Pb$_\text{Ga}$ in SrIn$_6$Ga$_2$ (P4/mmm) (substituted fraction x = 1/8) was studied in DFT-PBEsol (remark: doubtful), where its DOS near E$_F$ (about ±0.4 eV) equals 0.419 states/eV per atom.
LaAg$_6$Al$_6$ (C2/m) was studied in r2SCAN+D4, where its DOS near E$_F$ (about ±0.4 eV) equals 0.294 states/eV per atom.